Calculated properties

SevenNet-l3i5 (machine-learned potential) predicts that Au2PbSb (space group P4/mmm) has a Hill-averaged shear modulus G_H of 9.87 GPa, a polycrystalline Young's modulus (Hill) of 28.18 GPa, a C11 of 77.50 GPa, a C12 of 65.88 GPa, a C13 of 48.39 GPa and a C33 of 103.2 GPa.
MACE-MPA-0 (machine-learned potential) predicts that Ge5SSe4 (space group I4/mmm) has a Hill-averaged shear modulus G_H of 32.40 GPa, a polycrystalline Young's modulus (Hill) of 82.68 GPa, a C11 of 105.2 GPa, a C12 of 68.08 GPa, a C13 of 14.35 GPa and a C33 of 150.0 GPa.
PET-OMat-S (machine-learned potential) predicts that V7Ni (space group Im-3m, cubic) has a Hill-averaged shear modulus G_H of 31.73 GPa, a polycrystalline Young's modulus (Hill) of 89.94 GPa, a C11 of 279.5 GPa, a C12 of 132.7 GPa, a C44 of 16.65 GPa and a ν_H of 0.417.
PET-OMat-S (machine-learned potential) gives MnCoCd2 (space group P4/mmm, tetragonal) a Hill-averaged shear modulus G_H of 27.67 GPa, a polycrystalline Young's modulus (Hill) of 75.37 GPa, a C11 of 111.8 GPa, a C12 of 104.1 GPa, a C13 of 66.15 GPa and a C33 of 125.2 GPa.
rev-vdW-DF2 gives Pb2GeBr6 (space group R-3m, rhombohedral) a Hill-averaged shear modulus G_H of 8.33 GPa, a polycrystalline Young's modulus (Hill) of 21.61 GPa, a C11 of 33.24 GPa, a C12 of 11.59 GPa and a C13 of 12.71 GPa.
PET-OMat-S (machine-learned potential) gives Ba2PdS (space group Fd-3m, cubic) a Hill-averaged shear modulus G_H of 17.48 GPa, a polycrystalline Young's modulus (Hill) of 44.70 GPa, a largest normal-mode wavenumber at the simulation cell's Brillouin-zone center of 188.1 1/cm, an energy relative to the R-3m ordering of 1.123 meV atom⁻¹, a ν_H of 0.279 and a longitudinal wave velocity of the polycrystalline aggregate of 3.396 km s⁻¹.
PBE0+SOC gives Lu3ScS4F4 (space group I4mm, tetragonal) a Hill-averaged shear modulus G_H of 54.90 GPa, a polycrystalline Young's modulus (Hill) of 142.7 GPa, a largest normal-mode wavenumber at the simulation cell's Brillouin-zone center of 403.5 1/cm, an E_mix (ref. ScSF and LuSF, both P4/nmm) of 10.78 meV atom⁻¹, a ν_H of 0.299 and a longitudinal wave velocity of the polycrystalline aggregate of 5.184 km s⁻¹.
PBEsol gives Cd2Zn2Se3Te (space group Pm, monoclinic) a Hill-averaged shear modulus G_H of 19.22 GPa, a polycrystalline Young's modulus (Hill) of 51.49 GPa and a ν_H of 0.340.
MACE-MPA-0 (machine-learned potential) predicts that Mg6SSe2Te3 (space group Pm) has a Hill-averaged shear modulus G_H of 15.76 GPa, a polycrystalline Young's modulus (Hill) of 42.19 GPa, a largest normal-mode wavenumber at the simulation cell's Brillouin-zone center of 309.9 1/cm, a ν_H of 0.338, a longitudinal wave velocity of the polycrystalline aggregate of 4.397 km s⁻¹ and an aggregate shear-wave velocity V_S of 2.175 km s⁻¹.
MACE-MPA-0 (machine-learned potential) gives CdHfTiO5 (space group Cmc21) a Hill-averaged shear modulus G_H of 48.49 GPa, a polycrystalline Young's modulus (Hill) of 130.4 GPa, a largest normal-mode wavenumber at the simulation cell's Brillouin-zone center of 720.5 1/cm, a ν_H of 0.344, a longitudinal wave velocity of the polycrystalline aggregate of 5.702 km s⁻¹ and an aggregate shear-wave velocity V_S of 2.778 km s⁻¹.
MACE-MPA-0 (machine-learned potential) predicts that HfRuFe4 (space group F-43m) has a Hill-averaged shear modulus G_H of 77.22 GPa, a polycrystalline Young's modulus (Hill) of 200.6 GPa, a C11 of 261.6 GPa, a C12 of 118.3 GPa, a C44 of 81.16 GPa and a ν_H of 0.299.
r2SCAN+D3(BJ) gives cubic ruthenium diselenide a Hill-averaged shear modulus G_H of 106.5 GPa, a polycrystalline Young's modulus (Hill) of 260.4 GPa, a C11 of 348.0 GPa, a C12 of 60.02 GPa and a C44 of 86.93 GPa.
MACE-MPA-0 (machine-learned potential) gives CaScAg2Ge2 (space group P-3m1, trigonal) a Hill-averaged shear modulus G_H of 32.71 GPa, a polycrystalline Young's modulus (Hill) of 83.79 GPa, a C11 of 136.2 GPa, a C12 of 68.34 GPa, a C13 of 30.89 GPa and a C33 of 78.67 GPa.
PBEsol gives KNaTeBr2Cl4 (space group C2, monoclinic) a Hill-averaged shear modulus G_H of 3.51 GPa, a polycrystalline Young's modulus (Hill) of 9.51 GPa, a largest normal-mode wavenumber at the simulation cell's Brillouin-zone center of 261.1 1/cm, an E_mix (ref. KNaTeBr6 and KNaTeCl6, both P312) of -0.716 meV atom⁻¹, a ν_H of 0.353 and a longitudinal wave velocity of the polycrystalline aggregate of 2.357 km s⁻¹.